Computed values

crystal, space group, method, superconducting temperature at other mu star (0.10) [K], superconducting temperature at other mu star (0.16) [K]
ε-Fe2N-type ditungsten carbide, -, PBEsol+SOC, 12, 7.9
CaZn2, Imma, r2SCAN, 0.37, 0.00
ScCuGe, P-62m, r2SCAN, 0.00, 0.00
RhAs, Pnma, r2SCAN, 1.1, 0.22
Nb4Mo3Ru, Pmmm, r2SCAN, 0.10, 0.00
ZrTaC2, R-3m, PBEsol+SOC, 4.5, 1.4
Nb3Te, Pm-3n, PBEsol+SOC, 4.4, 1.8
HfRuSb, F-43m, r2SCAN, 5.4, 2.8
ordered ZrGe0.5Si0.5Te, P-4m2, r2SCAN, 0.00, 0.00
ullmannite-type NiSbSe, -, PBEsol+SOC, 0.00, 0.00
Sr3Ir4Sn4, I-43m, PBEsol+SOC, 3.4, 1.6
Au2InGa2, P63/mmc, r2SCAN, 0.77, 0.18
Sc5GeS5, C2/m, r2SCAN, 0.00, 0.00
CaTaIr2Al, I-4m2, r2SCAN, 1.5, 0.45
Ti4C3N, R-3m, r2SCAN, 0.00, 0.00
BaCu2Ga, R-3m, r2SCAN, 1.4, 0.49